Calculated properties

Task: estimate the r²SCAN result for Sm$_{3}$Cu$_{3}$Sb$_{4}$ [#220] (temperature: 600 K).
Answer: median MFP of heat-carrying phonons 16 nm, thermal-conductivity-weighted median phonon group velocity 2.3 km/s and τ$_{median}$ of heat-conducting phonons 5.5 ps

Task: estimate the r²SCAN result for titanite-type NaTiO(PO$_{4}$) (temperature: 300 K).
Answer: median MFP of heat-carrying phonons 3.6 nm, thermal-conductivity-weighted median phonon group velocity 3.3 km/s and τ$_{median}$ of heat-conducting phonons 1.1 ps

Task: estimate the r²SCAN+U result for Mg$_{3}$CoO$_{4}$ [#65] (temperature: 300 K).
Answer: median MFP of heat-carrying phonons 83 nm, thermal-conductivity-weighted median phonon group velocity 5.1 km/s and τ$_{median}$ of heat-conducting phonons 13 ps

Task: estimate the r²SCAN+U result for FeHfSbO$_{6}$ [#102] (temperature: 300 K).
Answer: median MFP of heat-carrying phonons 79 nm, thermal-conductivity-weighted median phonon group velocity 3.2 km/s and τ$_{median}$ of heat-conducting phonons 21 ps

Q: What does r²SCAN+U give for BaMn(PO$_{4}$)$_{2}$ [#147] (temperature: 300 K)?
A: The median MFP of heat-carrying phonons is 11 nm, the thermal-conductivity-weighted median phonon group velocity is 2.9 km/s and the τ$_{median}$ of heat-conducting phonons is 4.2 ps.

Task: estimate the r²SCAN result for olivine-type NaEuGeO$_{4}$ (temperature: 300 K).
Answer: median MFP of heat-carrying phonons 31 nm, thermal-conductivity-weighted median phonon group velocity 2.5 km/s and τ$_{median}$ of heat-conducting phonons 13 ps

Task: estimate the r²SCAN+rVV10 result for GaAlS3 [Cmc21] (at 600 K).
Answer: median MFP of heat-carrying phonons 28 nm, thermal-conductivity-weighted median phonon group velocity 3.1 km/s and τ$_{median}$ of heat-conducting phonons 6.5 ps

Task: estimate the r²SCAN result for SrGeOSe2 [P212121] (at 600 K).
Answer: median MFP of heat-carrying phonons 4.5 nm, thermal-conductivity-weighted median phonon group velocity 1.6 km/s and τ$_{median}$ of heat-conducting phonons 3.3 ps

Task: estimate the r²SCAN result for CaSn2O5 [P-1] (at 300 K).
Answer: median MFP of heat-carrying phonons 15 nm, thermal-conductivity-weighted median phonon group velocity 3.0 km/s and τ$_{median}$ of heat-conducting phonons 4.8 ps

Task: estimate the r²SCAN+rVV10 result for TeS$_{2}$ [#5] (temperature: 300 K).
Answer: median MFP of heat-carrying phonons 14 nm, thermal-conductivity-weighted median phonon group velocity 1.9 km/s and τ$_{median}$ of heat-conducting phonons 7.0 ps

Q: What does r²SCAN give for O3-KCrS$_{2}$ (temperature: 600 K)?
A: The median MFP of heat-carrying phonons is 11 nm, the thermal-conductivity-weighted median phonon group velocity is 3.0 km/s and the τ$_{median}$ of heat-conducting phonons is 3.3 ps.

Q: What does r²SCAN give for monoclinic zinc metaborate (ZnB₂O₄) [C2/c] (temperature: 600 K)?
A: The median MFP of heat-carrying phonons is 2.3 nm, the thermal-conductivity-weighted median phonon group velocity is 3.5 km/s and the τ$_{median}$ of heat-conducting phonons is 0.76 ps.

Task: estimate the r²SCAN+rVV10 result for Ba$_{2}$TeS [#166] (temperature: 600 K).
Answer: median MFP of heat-carrying phonons 12 nm, thermal-conductivity-weighted median phonon group velocity 1.7 km/s and τ$_{median}$ of heat-conducting phonons 6.7 ps

Q: What does r²SCAN+rVV10 give for hexagonal ZnIn$_{2}$S$_{4}$ [#164] (temperature: 300 K)?
A: The median MFP of heat-carrying phonons is 29 nm, the thermal-conductivity-weighted median phonon group velocity is 2.1 km/s and the τ$_{median}$ of heat-conducting phonons is 13 ps.